Simulation summary

r²SCAN+rVV10 shifted to the HSE06 gap predicts that C16H30Si2 in P-1 has a refractive index n (λ → ∞) of 1.68, an optical dielectric constant of 2.81, an index of refraction at 589 nm of 1.71, a zero-frequency electronic birefringence Δn(0) of 0.292, a Δn(589 nm) of 0.337 and an Abbe number of 29. r2SCAN meta-GGA predicts that MgGaAl2 in P4/mmm has a n(Ga 4s) per atom summed over filled states of 1.3, an occupied Ga 4s band center relative to the Fermi level of -6.16 eV, a n(Ga 4p) per atom summed over filled states of 2.5, an occupied Ga 4p band center relative to the Fermi level of -3.76 eV, a n(Al 3p) per atom summed over filled states of 2.3 and an occupied Al 3p band center relative to the Fermi level of -4.08 eV. r²SCAN+rVV10 gives LaRbTeCl2 in Cmcm a mh* along a of 4.6 m₀ and a hole effective mass along the c axis of 9.0 m₀. r2SCAN meta-GGA predicts that Mg3Rh2H12 in R3 has a formation energy ΔEcp relative to the most competing phases of -48 meV per atom. r2SCAN meta-GGA predicts that SnMnAg2S4 in I-42m has an absolute local spin moment on Mn including SOC of 4.20 Bohr magnetons. GGA-PBEsol predicts that AlCuF6 in R-3 (remark: doubtful: two programs disagree under PBEsol) has a harmonic mean of the directional hole effective masses of 4.500 m₀. r2SCAN meta-GGA gives YSrBa2O4 in P2/m a compression modulus of 98 GPa. r2SCAN meta-GGA predicts that Ac2O2S in P-3m1 has a density ρ of 7.77 g cm⁻³, a formation energy ΔEcp relative to the most competing phases of -117 meV per atom and an atomisation energy per atom of 6.54 eV atom⁻¹. r2SCAN meta-GGA gives NaTiSnP3O12 in R3c a n(P 3p) per atom summed over filled states of 1.0, a barycentre of the filled part of the P 3p band referenced to the valence band edge Ev of -5.26 eV, a n(O 2p) per atom summed over filled states of 5.0 and a barycentre of the filled part of the O 2p band referenced to the valence band edge Ev of -2.95 eV. HSE06 hybrid DFT predicts that the Li-vacancy pair (LiZn–VIn) in indium gallium zinc oxide in P2/m (an ordered alloy) (remark: Li_Zn–v_In(0) can rearrange into a lower defect; the host may rearrange around Li_Zn–v_In(0); the host may rearrange around Li_Zn–v_In(-1); Li_Zn–v_In can rearrange into a lower defect) has an acceptor ionization energy (-/0) of 0.99 eV and a (-/0) acceptor level below the conduction band of 1.99 eV. r2SCAN meta-GGA predicts that lanthanum orthotantalate in P2/c has an elastic constant C46 of -11.6 GPa. r2SCAN meta-GGA gives Mg3SiB2O12C2 in R-3 a density ρ of 3.23 g cm⁻³, a formation energy ΔEcp relative to the most competing phases of 37 meV per atom and an atomisation energy per atom of 6.06 eV atom⁻¹.